Calculated properties

formula & symmetry & system & functional & remark & result \\
\hline
potassium cadmium trichloride & Pnma & - & r2SCAN+rVV10 & - & K phonon band center 108 1/cm; Cd phonon band center 101 1/cm; Cl phonon band center 158 1/cm \\
MgAg2Zn6 & Immm & - & r2SCAN & - & DOS(E$_{F}$) 0.27 per eV per atom \\
Gd3(BO3)S3 & P-1 & - & r2SCAN & without LO-TO splitting & highest Γ-point phonon frequency 1300 1/cm \\
BiSb2As & R3m & 121Sb Mössbauer spectrum & r2SCAN+rVV10 & - & average isomer shift relative to InSb -2.65 mm/s \\
CsK$_{2}$AuO$_{2}$ & Pnma & at 300 K & r2SCAN & - & lattice thermal conductivity along the a axis 0.89 W m-1 K-1; lattice thermal conductivity κ$_{l}$ in the b direction 0.83 W m-1 K-1; phonon thermal conductivity parallel to c 0.85 W m-1 K-1 \\
rhombohedral GaF$_{3}$(10$\bar{1}$4)/rhombohedral AlF$_{3}$(10$\bar{1}$4) heterojunction, coincidence cell 2 & - & - & r2SCAN+rVV10 with HSE06 band edges & - & valence band offset of GaF$_{3}$ with respect to AlF$_{3}$ -0.186 eV; conduction band offset of GaF$_{3}$ with respect to AlF$_{3}$ -3.17 eV \\
BaAl$_{4}$S$_{7}$ & Pmn2$_{1}$ & - & r2SCAN & - & lattice vibrational free energy at 50 K 48 meV/atom; lattice vibrational free energy at 100 K 45 meV/atom; lattice vibrational free energy at 200 K 30 meV/atom; lattice vibrational free energy at 298 K 6 meV/atom; lattice vibrational free energy at 600 K -106 meV/atom; lattice vibrational free energy at 1000 K -312 meV/atom \\
Mg$_{2}$ZnSi$_{2}$ & P$\bar{1}$ & - & r2SCAN & - & worst-axis ρ$_{0λ}$ 47.4 ×10⁻¹⁶ Ω m² \\
NaGaAs & C2/m & - & r2SCAN & - & m*$_{DOS}$ (electrons) 0.23 mₑ; conduction-band effective DOS at 300 K 2.8e+18 per cm³; energy distance from the lowest conduction band to the next 1.14 eV; effective mass of holes 0.54 mₑ; hole DOS effective mass 1.1 mₑ; 300 K effective density of valence-band states N$_{V}$ 3.1e+19 per cm³ \\
NbSn$_{3}$ & Imm2 & - & r2SCAN & - & intraband plasma frequency 4.61 eV; Fermi velocity v$_{F}$ (rms) 6.96 ×10⁵ m/s; ρλ 17.0 ×10⁻¹⁶ Ω m²; smallest principal plasma frequency 3.38 eV; highest plasma frequency ω$_{p}$ in any direction 5.31 eV; ρ$_{0λ}$ along the best axis 10.9 ×10⁻¹⁶ Ω m² \\
Mg2NiZn3 & R-3m & (10-11) surface & r2SCAN & - & r2SCAN molecular adsorption energy of H$_{2}$ -0.38 eV \\
ordered Mg$_{0.25}$Hg$_{0.25}$Cd$_{0.5}$S & I$\bar{4}$2m & antisite Cd on the Mg sublattice, in the growth that favours it most & r2SCAN+rVV10 with HSE06 band edges & - & formation energy ΔE$_{f}$ with the Fermi level at the center of the bandgap -0.05 eV \\
Pt(001) on a LaOBr(001) substrate & - & - & r2SCAN+rVV10 with HSE06 band edges & - & n-type Schottky barrier 2.00 eV \\
NaLiSnO$_{3}$ & C2 & - & HISS & - & calculated bandgap 4.85 eV \\
Sc4InY2N7 & R-3m & at 4.5 GPa & MACE-MPA-0 (machine-learned potential) & - & V/N 12.3 Å³ per atom \\
Pt$_{3}$S$_{4}$Te$_{2}$ & C2/m & - & rVV10 & - & E$_{f}$ -0.38 eV atom⁻¹ \\
K$_{2}$BaMnBr$_{6}$ & P2$_{1}$/c & - & r2SCAN+U+rVV10 & - & E$_{f}$ -1.89 eV atom⁻¹ \\
Ca$_{2}$Au$_{7}$Ge$_{2}$ & C2/m & - & r2SCAN & - & L* (CIELAB colour) 84; a* value 0.00; yellowness (b*) 6; metric chroma C*$_{ab}$ 6 \\
Mn$_{2}$Rh$_{3}$Sb & P$\bar{3}$m1 & - & vdW-DF-C09 & - & E$_{f}$ -0.18 eV atom⁻¹ \\
HfRhCuIn & F-43m & - & r2SCAN & - & E$_{f}$ -0.50 eV atom⁻¹ \\
Au$_{2}$ZrSn & P4/mmm & - & r2SCAN & - & real dielectric function ε$_{1}$(633 nm) 3.1; absorptive part ε$_{2}$ of the complex permittivity for 633 nm light 20 \\
ordered Sr$_{0.25}$Ca$_{0.75}$VO$_{3}$ & Pm & - & r2SCAN+U & - & energy above hull (E$_{hull}$) 20 meV/atom; mass density 4.57 g/cm³ \\
Li$_{3}$YB$_{2}$N$_{4}$ & P$\bar{3}$m1 & - & r2SCAN & - & magnetization M 0.00 Bohr magnetons per atom \\
InBAs2 & Cm & - & r2SCAN & - & mass density 5.516 g/cm³; mean distance to the closest neighbouring atom 2.246 angstrom; a 13.38 angstrom; lattice constant b 7.900 angstrom; unit-cell edge length c 6.612 angstrom; β (conventional cell) 108.3 ° \\